Simulation summary

## rhombohedral KTiS₂ (space group R3m)
PBEsol+DMFT results
γel: 13.032 mJ/(mol K²)

## cubic ScCo₄Zn (space group F-43m), +4.5% uniaxial strain parallel to [111]
PBEsol+DMFT results
γel: 69.00 mJ/(mol K²)

## rhombohedral BaRh₂Zn (space group R-3m)
PBEsol+DMFT results
γel: 6.544 mJ/(mol K²)

## orthorhombic CaLaRhPt (space group Amm2)
PBEsol+DMFT results
γel: 1.924 mJ/(mol K²)

## Na2CuSbS4 (space group Amm2), +3% biaxial strain in the (001) plane, other dimensions held
PBEsol+DMFT results
γel: 10.096 mJ/(mol K²)

## (100)-oriented tetragonal Zr₂TiGa₂ surface (space group P4/mbm), d_slab = 3.5 Å
PBEsol+DMFT results
γel: 51.05 mJ/(mol K²)

## hexagonal ZrV₂B₆ (space group P6/mmm)
PBEsol+DMFT results
γel: 10.917 mJ/(mol K²)

## rhombohedral La₂NiSn (space group R3m)
PBEsol+DMFT results
γel: 6.432 mJ/(mol K²)

## LiSr2RuO6 (space group I4/m)
PBEsol+DMFT results
γel: 19.58 mJ/(mol K²)

## hexagonal Y₃Rh₂AuIn₃ (space group P-62m)
PBEsol+DMFT results
γel: 14.400 mJ/(mol K²)

## (110)-oriented tetragonal Ti₅Mn₄Co surface (space group P4/mmm), d_slab = 4.2 Å
PBEsol+DMFT results
γel: 145.9 mJ/(mol K²)

## tetragonal ZrNi₂In₅ (space group I4/mmm)
PBEsol+DMFT results
γel: 8.088 mJ/(mol K²)

## AuNi2InSn4 (space group P-3m1)
PBEsol+DMFT results
γel: 8.368 mJ/(mol K²)

## hexagonal Zr₆RuSi₂ (space group P-62m)
PBEsol+DMFT results
γel: 24.705 mJ/(mol K²)

## cubic Ta₅Mo₃ (space group Im-3m)
PBEsol+DMFT results
γel: 20.400 mJ/(mol K²)

## TiPdAu (space group I4mm), -2% uniaxial strain along [110]
PBEsol+DMFT results
γel: 4.077 mJ/(mol K²)